DFT results

Crystal	Space group	System	Method	c-axis lattice thermal conductivity at 300 K from the Boltzmann transport equation with r2SCAN+U [W/(m·K)]
Cd₂NiO₄	P4₁22	temperature: 300, grain: 20	r2SCAN+U	4.22